{"compound": "Ni3Ge/AlAs (001)", "method": "r²SCAN with HSE06 band edges", "remark": "this method failed its lab check", "electron barrier [eV]": 1.07, "hole barrier [eV]": 0.93}
{"compound": "Immm V3B4(001) on P-3m1 MgBe2N2(0001)", "method": "r²SCAN+rVV10 with HSE06 band edges", "remark": "this method failed a lab check: a barrier's change between two metals on one substrate", "electron barrier [eV]": 3.13, "hole barrier [eV]": 2.29}
{"compound": "LaSi/Si (001)", "method": "r²SCAN with HSE06 band edges", "remark": "this method failed its lab check", "electron barrier [eV]": 0.22, "hole barrier [eV]": 0.90}
{"compound": "PtSn4/GaN (0001)", "method": "r²SCAN with HSE06 band edges", "remark": "this method failed its lab check", "electron barrier [eV]": 1.03, "hole barrier [eV]": 2.12}